{"compound": "Ba1 Ca1 Si1", "space_group": "P4/nmm", "method": "r2SCAN+rVV10", "total moment μ_tot [μB per formula unit]": 0.00}
{"compound": "RaSrCaFeO6", "space_group": "F-43m", "method": "OFR2", "remark": "another spin order may be lower", "total moment μ_tot [μB per formula unit]": 4.0}
{"compound": "Ti3FeCo2", "space_group": "P4/mmm", "method": "DFT-PBEsol", "total moment μ_tot [μB per formula unit]": 1.47}
{"compound": "Ag6 Ba2 Cs1", "space_group": "P6/mmm", "method": "DFT-r2SCAN", "total moment μ_tot [μB per formula unit]": 0.00}
{"compound": "Au3 V1", "space_group": "P6₃/mmc", "method": "DFT-r2SCAN", "remark": "not the ground state", "total moment μ_tot [μB per formula unit]": 2.99}
{"compound": "B2 Cl3 Hf2 Zr2", "space_group": "R3m", "method": "optB86b-vdW", "total moment μ_tot [μB per formula unit]": 0.00}
{"compound": "Cl2 V1", "space_group": "C2/m", "method": "PBEsol+SOC", "total moment μ_tot [μB per formula unit]": 0.00}
{"compound": "Fe1 O8 Pt2 Sb1", "space_group": "Immm", "method": "r2SCAN+U", "total moment μ_tot [μB per formula unit]": 0.00}
{"compound": "B1 Ga1", "space_group": "P-1", "method": "DFT-r2SCAN", "total moment μ_tot [μB per formula unit]": 0.00}
{"compound": "Cs1 F3 Mg1", "space_group": "Pm-3m", "method": "DFT-HSE06", "total moment μ_tot [μB per formula unit]": 0.00}
{"compound": "Ba1 F12 Rh2", "space_group": "P-1", "method": "HISS", "remark": "other calculations of this phase find no net moment", "total moment μ_tot [μB per formula unit]": 4.00}
{"compound": "Cr7 N32 Sn1 Ti1 Zn23", "space_group": "Cm", "method": "DFT-HSE06", "total moment μ_tot [μB per formula unit]": 0.00}